Simulation summary

Crystal & Space group & Theory & Result \\
\hline
PuZnPO & R$\bar{3}$m & r²SCAN & per-atom electron population of the occupied Pu(6d) states 1.6; centre of gravity of the occupied Pu 6d states with respect to the top of the valence band -4.90 eV; per-atom electron population of the occupied Pu(5f) states 5.3; centre of gravity of the occupied Pu 5f states with respect to the top of the valence band -0.94 eV; per-atom electron population of the occupied Zn(3d) states 10; centre of gravity of the occupied Zn 3d states with respect to the top of the valence band -7.84 eV \\
Au$_{2}$RhIn & I$\bar{4}$m2 & r²SCAN & per-atom electron population of the occupied Au(5d) states 9.6; centre of gravity of the occupied Au 5d states with respect to the Fermi energy -4.80 eV; per-atom electron population of the occupied Rh(4d) states 8.6; centre of gravity of the occupied Rh 4d states with respect to the Fermi energy -1.73 eV; per-atom electron population of the occupied In(5s) states 1.2; centre of gravity of the occupied In 5s states with respect to the Fermi energy -6.51 eV \\
LaGa$_{3}$SnS$_{7}$ & P2$_{1}$/c & r²SCAN & per-atom electron population of the occupied La(5d) states 1.6; per-atom electron population of the occupied La(4f) states 0.2; centre of gravity of the occupied La 4f states with respect to the top of the valence band -1.66 eV; per-atom electron population of the occupied Ga(4s) states 0.9; centre of gravity of the occupied Ga 4s states with respect to the top of the valence band -7.83 eV; per-atom electron population of the occupied Ga(4p) states 1.7 \\
Rb3YNp2S6 & C2/m & r2SCAN+rVV10 & per-atom electron population of the occupied S(3p) states 4.8; centre of gravity of the occupied S 3p states with respect to the top of the valence band -3.24 eV \\
ScRh$_{6}$SiAs$_{3}$ & P$\bar{6}$m2 & r²SCAN & per-atom electron population of the occupied As(4s) states 1.6; centre of gravity of the occupied As 4s states with respect to the Fermi energy -12.51 eV; per-atom electron population of the occupied As(4p) states 3.4; centre of gravity of the occupied As 4p states with respect to the Fermi energy -5.03 eV \\
Hf$_{3}$GeC & Cmcm & r²SCAN & per-atom electron population of the occupied Hf(5d) states 3.0; centre of gravity of the occupied Hf 5d states with respect to the Fermi energy -2.45 eV; per-atom electron population of the occupied Ge(4s) states 1.3; centre of gravity of the occupied Ge 4s states with respect to the Fermi energy -9.15 eV; per-atom electron population of the occupied Ge(4p) states 3.1; centre of gravity of the occupied Ge 4p states with respect to the Fermi energy -3.01 eV \\
Ni2P5O15 & P2/c & r2SCAN+U & per-atom electron population of the occupied Ni(3d) states 8.0; centre of gravity of the occupied Ni 3d states with respect to the Fermi energy -2.75 eV; per-atom electron population of the occupied P(3p) states 1.1; centre of gravity of the occupied P 3p states with respect to the Fermi energy -6.06 eV; per-atom electron population of the occupied O(2p) states 5.0; centre of gravity of the occupied O 2p states with respect to the Fermi energy -3.28 eV \\
TaCoB & Pmmn & r²SCAN & per-atom electron population of the occupied Ta(5d) states 3.9; centre of gravity of the occupied Ta 5d states with respect to the Fermi energy -3.41 eV; per-atom electron population of the occupied Co(3d) states 7.8; centre of gravity of the occupied Co 3d states with respect to the Fermi energy -2.57 eV; per-atom electron population of the occupied B(2p) states 2.8; centre of gravity of the occupied B 2p states with respect to the Fermi energy -3.98 eV \\